First-principles data

When CuCoAlO4 (P4122) is calculated with r2SCAN+U, the electric field gradient Vzz at Cu is 0.90 ×10²¹ V/m², the electric field gradient asymmetry η at the copper nucleus is 0.01, the Cu quadrupolar coupling constant CQ (absolute value) is 4.78 MHz, the position of the highest-frequency peak in the copper NQR spectrum is 2.39 MHz, the electric field gradient Vzz at Co is -1.70 ×10²¹ V/m² and the electric field gradient asymmetry η at the cobalt nucleus is 0.59. We ran r2SCAN on cubic Ba4Bi3MnO12 (No. 229) and found that its electric field gradient Vzz at Ba is -6.36 ×10²¹ V/m², its electric field gradient asymmetry η at the barium nucleus is 0.00, its Ba quadrupolar coupling constant CQ (absolute value) is 36.3 MHz, its position of the highest-frequency peak in the barium NQR spectrum is 18.2 MHz, its electric field gradient Vzz at Bi is 12.1 ×10²¹ V/m² and its electric field gradient asymmetry η at the bismuth nucleus is 0.00. When Tl2UCl5F (Cm) is calculated with r2SCAN+rVV10, the electric field gradient Vzz at F is 1.04 ×10²¹ V/m² and the electric field gradient asymmetry η at the fluorine nucleus is 0.10. When tetragonal PuMo2Si2C (No. 123) is calculated with r2SCAN, the electric field gradient Vzz at Mo is 16.4 ×10²¹ V/m², the electric field gradient asymmetry η at the molybdenum nucleus is 0.67, the Mo quadrupolar coupling constant CQ (absolute value) is 8.71 MHz, the position of the highest-frequency peak in the molybdenum NQR spectrum is 2.44 MHz, the electric field gradient Vzz at Si is 1.22 ×10²¹ V/m² and the electric field gradient asymmetry η at the silicon nucleus is 0.00.